DFT results

magnesium zinc yttrium silicide (MgZn₃Y₂Si₄) (#69)
functional: r²SCAN
remark: doubtful: the cell and its end members may not have kept one structure
mixing energy relative to Mg₂YSi₂ and Zn₂YSi₂ in the P4/mmm structure: 1.842 meV atom⁻¹